Calculated properties

- tetragonal Al3MnTi4 (P4/mmm): r²SCAN volume of the unit cell (Z = 1) 129.5 Å³
- monoclinic O8Si3Sn (C2): GGA-PBEsol cell volume 374.9 Å³, number of atoms in the cell 24
- CsK3Au2Bi2 (Pm): HSE unit cell volume 308.5 Å³, number of formula units Z 1
- tetragonal Co6FePt (P4/mmm): GGA-PBEsol volume of the conventional unit cell (Z = 1) 90.12 Å³, volume per atom 11.27 Å³
- cubic Ni3Si (trinickel silicide) (Pm-3n): r²SCAN volume of the conventional unit cell (8 atoms) 85.36 Å³, volume per atom 10.67 Å³
- monoclinic AgBaCaPd (C2): r2SCAN+D3(BJ) conventional cell volume 226.4 Å³, number of formula units Z 2
- orthorhombic O6Sr2TiZr (Amm2): PET-OMat-S (machine-learned potential) conventional cell volume (20 atoms) 273.3 Å³
- YAlO3 (Cm): GGA-PBE unit cell volume (Z = 4) 258.1 Å³
- rhombohedral Cu3HgS3Te (R3m): GGA-PBEsol unit cell volume (hexagonal axes, 24 atoms) 476.6 Å³
- orthorhombic CuNaPuS3 (Cmcm): r²SCAN cell volume 516.0 Å³, number of formula units Z 4
- triclinic As3SbSiSnZn2 (P1): HISS+SOC cell volume V (8 atoms) 196.0 Å³, volume per atom 24.50 Å³
- trigonal As2O6Sr (P-31m): r²SCAN unit cell volume 112.2 Å³, number of atoms in the cell 9
- monoclinic Bi2CdS4 (C2/m): LAK unit cell volume 753.8 Å³, number of formula units Z 4, volume per atom 26.92 Å³
- cubic Hf4N (Pm-3m): r²SCAN unit cell volume 90.80 Å³, number of formula units Z 1
- orthorhombic Ag2Pt5Rh2 (Imm2): r²SCAN unit cell volume 275.7 Å³, number of formula units Z 2
- MnRh5Ag2 (I4/mmm): r²SCAN (remark: not the ground state) cell volume V (16 atoms) 233.1 Å³, volume per atom 14.57 Å³
- tetragonal AlSi2Ta2 (P4/mbm): r²SCAN unit cell volume (10 atoms) 149.4 Å³, volume per atom 14.94 Å³
- Zn2LaTaN4 (I-4m2): GGA-PBEsol cell volume V 206.4 Å³, number of formula units Z 2, volume per atom 12.90 Å³
- rhombohedral SSeW (R3m): GFN1-xTB (tight binding) volume of the unit cell (hexagonal axes) 159.1 Å³, number of formula units Z 3
- monoclinic BiInPd2Sn (C2/m): HSE conventional cell volume (20 atoms) 449.9 Å³
- BAlAsSb (R3m): PET-OMAD-S (machine-learned potential) unit cell volume (hexagonal axes) 245.5 Å³, number of formula units Z 3
- NbVF6 (Fm-3m): r2SCAN+U cell volume V 526.1 Å³, number of atoms in the cell 32
- monoclinic C6H4N2O2S (P21/c): r2SCAN+rVV10 unit cell volume 680.4 Å³, number of atoms in the cell 60
- tetragonal HoOCl (holmium oxide chloride) (P4/nmm): r2SCAN+rVV10 volume of the unit cell (Z = 2) 97.38 Å³
- zircon-type scandium(III) phosphate: HSE cell volume V (24 atoms) 251.8 Å³
- rhombohedral HNRaSr (R-3m): r2SCAN+rVV10 unit cell volume (hexagonal axes) 525.8 Å³, number of formula units Z 6
- cubic B3N4Sc (P-43m): PET-OMAD-S (machine-learned potential) unit cell volume (8 atoms) 61.97 Å³
- tetragonal F6K2LaNa (I4/m): HSE unit cell volume 363.6 Å³, number of formula units Z 2, volume per atom 18.18 Å³
- cubic Sr(NO3)2 (strontium dinitrate) (Pa-3): revPBE+D3 conventional cell volume 493.2 Å³, number of atoms in the cell 36
- Ac2MnCrO6 (Cmmm): r2SCAN+U volume of the conventional unit cell (Z = 2) 248.2 Å³
- LiPF6 (R-3): r2SCAN+rVV10 cell volume V (hexagonal axes, 144 atoms) 1871 Å³, volume per atom 12.99 Å³
- CsCl-type LaTl (Pm-3m): PET-OMat-S (machine-learned potential) unit cell volume (Z = 1) 63.51 Å³